Calculated properties

Task: estimate the r²SCAN+U result for LiEuCu2F8 (space group I422).
Answer: calculated bandgap energy 1.00 eV

Task: estimate the HSE06 result for C14H14CdN2O5 (space group P-1).
Answer: calculated bandgap energy 4.48 eV

Q: What does PBEsol give for the (1 1 0) surface of intermetallic NiCuAl2 (space group P4/mmm) (4.1 Å thin film)?
A: The calculated bandgap energy is 0.00 eV.

Q: What does HSE06 give for SrCs2I2Cl2 (space group I4/mmm)?
A: The calculated bandgap energy is 5.26 eV.